Rb4CoH6 (#229) by r2SCAN -> cell volume V (Z = 2) 530.2 Å³, volume per atom 24.10 Å³
LuSnSbO6 (#149) by r2SCAN -> cell volume 114.4 Å³, number of atoms in the cell 9, volume per atom 12.71 Å³
LiCa2CuO4 (#123) by MACE-MPA-0 (machine-learned potential) -> unit cell volume (8 atoms) 95.55 Å³
BaMg2O3 (#71) by HSE06 -> unit cell volume 158.0 Å³, number of formula units Z 2